First-principles data

With r²SCAN, we obtain for AlInGa2As3Sb [Amm2] (+4.5% biaxial strain in the (001) plane, other dimensions held) (remark: without LO-TO splitting) a highest zone-center phonon of 287 cm⁻¹.